DFT results

Q: What does r²SCAN give for Th3Rh (Cmcm)?
A: The total moment μ_tot is 0.00 μB per formula unit.

Task: estimate the r²SCAN result for Ba5Ta2O9(O2) (Cmcm).
Answer: total moment μ_tot 0.00 μB per formula unit

Q: What does rev-vdW-DF2 give for HfI (P4/nmm)?
A: The total moment μ_tot is 0.00 μB per formula unit.

Q: What does r2SCAN+D4 give for C40 tantalum disilicide (P6422)?
A: The magnetic moment is 0.00 μB/formula unit.

Task: estimate the WC result for LaFe2Ge (P63/mmc) (remark: another spin order may be lower).
Answer: magnetic moment 3.05 μB/formula unit

Task: estimate the r²SCAN result for VZn (Cmmm).
Answer: magnetic moment 0.00 μB/formula unit

Q: What does r2SCAN+rVV10 give for SO4Br2 (Fdd2)?
A: The magnetic moment is 0.00 μB/formula unit.

Q: What does GGA-PBE give for NiPt (P-6m2)?
A: The total magnetic moment per formula unit is 1.04 μB.

Q: What does optB86b-vdW give for MnGeS4 (C2/m) (remark: other calculations of this phase find no net moment)?
A: The net moment per formula unit is 2.88 μB.

Task: estimate the GGA-PBEsol result for Fe6CoPt2Ni (P4mm) (remark: another spin order may be lower).
Answer: net moment per formula unit 19.24 μB

Task: estimate the GGA-PBEsol result for NiCo6In (P4/mmm) (remark: another spin order may be lower).
Answer: net moment 9.54 μB/formula unit

Task: estimate the r²SCAN result for Ni2H (Pn-3m).
Answer: total spin moment per formula unit 1.00 μB

Q: What does r2SCAN+U give for CoTcO3 (R-3)?
A: The net magnetic moment per f.u. is 0.00 μB.

Task: estimate the r²SCAN result for HfTiFe4 (P-3m1).
Answer: magnetic moment 7.1 μB/formula unit

Task: estimate the r²SCAN result for YThC2As (Cmcm).
Answer: magnetic moment 0.00 μB per formula unit

Task: estimate the GGA-PBEsol result for Nb3WCo2Ge3 (Amm2).
Answer: magnetic moment 0.37 μB/formula unit